Calculated properties

Mg<sub>16</sub>Ge<sub>16</sub>AsN<sub>31</sub> [P1] by r2SCAN => unit cell volume 769.3 Å³, number of formula units Z 1, volume per atom 12.02 Å³
KInPuCl<sub>5</sub> [P-1] by r2SCAN+U => unit cell volume 541.0 Å³, number of atoms in the cell 16, volume per atom 33.81 Å³
orthorhombic ZnSb [Pbca] by LDA => cell volume (16 atoms) 375.3 Å³
Ta<sub>6</sub>WMo [Pmmm] by EAM (force field) => unit-cell volume 138.7 Å³, number of formula units Z 1, volume per atom 17.34 Å³
LaPdIn<sub>2</sub> [Fm-3m] by MS1 => unit cell volume (Z = 4) 370.1 Å³, volume per atom 23.13 Å³
BaMg2P2O8 [P-3] by HSE06 => conventional cell volume 199.0 Å³, number of atoms in the cell 13
Si<sub>5</sub>Te<sub>6</sub> [C2/m] by r2SCAN => volume of the unit cell 557.0 Å³, number of formula units Z 2
Ge<sub>3</sub>SiO<sub>8</sub> [Pmmm] by PBE => volume of the unit cell 111.8 Å³, number of atoms in the cell 12, volume per atom 9.314 Å³